Simulation summary

DFT-r2SCAN predicts that MoRh4Ir (space group Cmmm, #65) has a unit cell volume of 168.7 Å³ and a number of atoms in the cell of 12.

DFT (LDA) gives LaAl2LuO6 (space group P3m1, #156) a unit cell volume of 118.2 Å³ and a number of atoms in the cell of 10.

SevenNet-l3i5 (machine-learned potential) gives Mn3Al (space group I4/mmm) (remark: doubtful: it relaxed to a cell whose proportions differ from the given one's by over 8%) a conventional cell volume of 95.84 Å³, a number of formula units Z of 2 and a volume per atom of 11.98 Å³.

DFT-PBEsol predicts that In2Si2O7 (space group P21/m) has a unit cell volume (Z = 2) of 259.9 Å³.